DFT results

With r²SCAN, we obtain for PtAgF6 (R-3) a cell volume V (hexagonal axes) of 326.3 Å³ and a number of formula units Z of 3.

Calculations on Ca1 La7 (Fm-3m) with r²SCAN yield a unit cell volume of 1200 Å³ and a number of formula units Z of 4.

With GGA-PBEsol, we obtain for Al5 Ni2 Ru2 Si3 (Fmm2) a volume of the conventional unit cell (48 atoms) of 707.1 Å³ and a volume per atom of 14.73 Å³.

With GGA-PBEsol, we obtain for Co1 Ge2 (C2/m) a unit-cell volume (12 atoms) of 168.9 Å³.

Calculations on O2 Sn1 Zn1 (P4mm) with LDA yield a unit cell volume of 62.39 Å³ and a number of formula units Z of 1.

Calculations on Sb4Se3Te2S (Pm) with PET-OMat-S+D3(BJ) (machine-learned potential) yield a unit-cell volume (10 atoms) of 278.1 Å³ and a volume per atom of 27.81 Å³.

Calculations on TiCr5 (C2/m) with r²SCAN-L yield a volume of the unit cell of 143.7 Å³, a number of formula units Z of 2 and a volume per atom of 11.97 Å³.

With HSE06, we obtain for S4 Sn1 Th1 Tl2 (P2/m) a unit cell volume (8 atoms) of 226.4 Å³.

With rev-vdW-DF2, we obtain for Au1 H4 In1 (Cmmm) a unit-cell volume (12 atoms) of 153.8 Å³.

With r²SCAN, we obtain for Sr5Nb2O10 (C2221) a volume of the conventional unit cell of 1051 Å³ and a number of formula units Z of 4.

Calculations on F4 Mg1 Sr1 (P2_1) with AM05 yield a cell volume (Z = 12) of 972.7 Å³.

Calculations on GaNb3O9 (Pc) with r²SCAN yield a volume of the unit cell (Z = 2) of 304.7 Å³.

Calculations on βII-Li2FeSiO4 with PBE+U yield a volume of the conventional unit cell of 170.7 Å³, a number of formula units Z of 2 and a volume per atom of 10.67 Å³.

Calculations on cubic BaSnO3 (Pm-3m) with PBE0 yield a volume of the conventional unit cell of 69.95 Å³ and a number of atoms in the cell of 5.

Calculations on Ag1 Ba1 C3 N3 (P4/nmm) with r²SCAN yield a unit-cell volume (16 atoms) of 303.5 Å³.

Calculations on Cd1 Ni4 Pr1 (F-43m) with r²SCAN yield a unit cell volume (Z = 4) of 356.6 Å³.

Calculations on Ag2 Cs1 K1 Te2 (P-3m1) with GGA-PBEsol yield a cell volume of 200.4 Å³ and a number of formula units Z of 1.

With r²SCAN+rVV10, we obtain for ilmenite NaBiO3 (R-3) a cell volume (hexagonal axes) of 422.1 Å³ and a number of formula units Z of 6.

Calculations on Co1 La3 Sn1 (Pm-3m) with OFR2 yield a unit cell volume (Z = 1) of 143.0 Å³ and a volume per atom of 28.60 Å³.

With PET-OMat-S (machine-learned potential), we obtain for La2Au4CdGe (R-3m) a unit cell volume (hexagonal axes) of 564.5 Å³ and a number of atoms in the cell of 24.

With r²SCAN, we obtain for Bi2 Hf1 (P4/nmm) a cell volume of 162.3 Å³, a number of atoms in the cell of 6 and a volume per atom of 27.05 Å³.

With r²SCAN, we obtain for Cd2 S2 Te1 Zn1 (I-4m2) a unit cell volume of 313.8 Å³, a number of atoms in the cell of 12 and a volume per atom of 26.15 Å³.

With vdW-DF2, we obtain for Au1 Ga3 La1 (I4mm) a volume of the unit cell of 238.3 Å³ and a number of atoms in the cell of 10.

With GGA-PBEsol, we obtain for Ge3 Hf3 N8 (R-3m) a conventional cell volume (hexagonal axes) of 488.3 Å³, a number of formula units Z of 3 and a volume per atom of 11.63 Å³.